DFT results

Sc6AsTe7I7 (space group P321, no. 150)
functional: r²SCAN+D4
unit cell volume: 1499 Å³
number of formula units Z: 2
volume per atom: 35.70 Å³

Mg4LaGe3 (space group P4/mmm)
functional: vdW-DF-C09
cell volume: 176.3 Å³
number of formula units Z: 1
volume per atom: 22.03 Å³

barium zinc tungstate (space group R-3m, no. 166)
functional: DFT-HSE06
cell volume V (hexagonal axes, Z = 6): 837.6 Å³

HgGeSb2 (space group R-3m, no. 166)
functional: DFT-PBEsol
cell volume (hexagonal axes): 296.3 Å³
number of formula units Z: 3

K2CuFeF6 (space group Fm-3m, no. 225)
functional: r²SCAN+U
unit-cell volume (Z = 4): 551.6 Å³
volume per atom: 13.79 Å³

RuTiAl (space group I4mm, no. 107)
functional: DFT-HSE06
cell volume (Z = 2): 87.30 Å³
volume per atom: 14.55 Å³

LiPd2Cu (space group P4/mmm, no. 123)
functional: DFT-r2SCAN
cell volume: 52.32 Å³
number of formula units Z: 1

Ga5N2P2As (space group R3m, no. 160)
functional: DFT-PBE
volume of the unit cell (hexagonal axes): 529.7 Å³
number of atoms in the cell: 30
volume per atom: 17.66 Å³

Al4N3As (space group Pmm2, no. 25)
functional: DFT-HSE06
cell volume V (8 atoms): 100.7 Å³

Heusler Co2MnSi
functional: DFT (LDA)
unit cell volume: 167.4 Å³
number of formula units Z: 4
volume per atom: 10.46 Å³

CoIr2Te4 (space group Fd-3m, no. 227)
functional: DFT-HSE06
cell volume V: 1394 Å³
number of formula units Z: 8

NiAgCuAl5 (space group P3m1, no. 156)
functional: DFT-r2SCAN
unit cell volume: 119.2 Å³
number of atoms in the cell: 8